Simulation summary

Ni1 O24 P6 Sb3 [R3] was studied in r2SCAN+U, where its energy above hull equals 13 meV/atom, its density equals 3.76 g/cm³ and its formation energy with spin-orbit coupling equals -2.064 eV/atom. Within r2SCAN+U, BaMnMoO6 (barium manganese molybdenum oxide) [P312] is found to have a quadrupole coupling size (Mn) of 0.711 MHz, a highest NQR line (Mn) of 0.213 MHz, a field gradient Vzz (Mo) of 1.71 ×10²¹ V/m², a field gradient's asymmetry (Mo) of 0.00, a quadrupole coupling size (Mo) of 0.910 MHz and a highest NQR line (Mo) of 0.273 MHz. MnTiVSe4 [Cm] (at 300 K) was studied in r2SCAN, where its median free path (heat carriers) equals 20 nm, its median speed (heat carriers) equals 2.4 km/s and its median lifetime (heat carriers) equals 7.8 ps. Sr5Ag [P4/mmm] was studied in PBEsol, where its bulk modulus equals 16 GPa. TlUOsO6 [Imma] was studied in r2SCAN shifted to the HSE06 gap, where its refractive index at 589 nm (along a) equals 4.94, its refractive index at 589 nm (along b) equals 2.80 and its refractive index at 589 nm (along c) equals 2.88. Within r2SCAN, the neutral V_Ca defect in Ca2LaZn4Si4 (calcium lanthanum zinc silicide) [Immm] (calcium chemical potential at its upper limit) is found to have a formation energy of 3.00 eV. Within PBEsol, C1 N2 Zn1 [R-3m] is found to have a highest zone-centre vibration of the computed cell of 2073 cm⁻¹. Mn24Co5 intermetallic [P1] was studied in r2SCAN, where its volume equals 13.4 Å³ per atom. LaMg2Ag4 intermetallic [I4/mmm] was studied in r2SCAN, where its states at the Fermi level per eV per atom of its element (La 5d) equals 1.43, its states at the Fermi level per eV per atom of its element (La 4f) equals 0.16 and its states at the Fermi level per eV per atom of its element (Ag 4d) equals 0.039. amorphous B2O3-SiO2 (38.9 mol% B2O3, balance SiO2) was studied in r2SCAN+rVV10 (remark: a learned potential made the glass), where its longitudinal speed of sound equals 4.78 km/s and its transverse speed of sound equals 2.79 km/s. ScTi4S8 (scandium titanium sulfide) [R-3m] was studied in r2SCAN, where its reflectance (450 nm) equals 20 %, its reflectance (550 nm) equals 42 %, its reflectance (633 nm) equals 40 % and its reflectance (650 nm) equals 39 %. Within r2SCAN, Fe3Al2 intermetallic [Fdd2] is found to have a magnetic moment of 1.46 μB per atom. Within r2SCAN, CaCu8In3 intermetallic [R3m] is found to have an electrons per atom (filled shells, Cu 3d) of 9.8, a band centre from the Fermi level (filled shells, Cu 3d) of -2.97 eV, an electrons per atom (filled shells, In 5s) of 1.3, a band centre from the Fermi level (filled shells, In 5s) of -5.66 eV, an electrons per atom (filled shells, In 5p) of 2.6 and a band centre from the Fermi level (filled shells, In 5p) of -3.41 eV. Within PBEsol with spin–orbit coupling, Ir2NbAl [P4/mmm] is found to have a plasma energy of 6.4 eV, a root mean square Fermi speed of 0.70 ×10⁶ m/s, a coupling weighted logarithmic mean phonon energy of 16 meV, a coupling weighted root mean square phonon energy of 18 meV, a lambda times mean square phonon energy of 160 meV² and a phonon energy below which half of lambda lies of 16 meV. CaLiAs (calcium lithium arsenide) [I4/mmm] was studied in optB86b-vdW, where its formation energy equals -0.94 eV per atom. Sr7Pb3N2 (strontium lead nitride) [Cmmm] was studied in r2SCAN, where its shear modulus equals 30 GPa and its Young's modulus equals 71 GPa.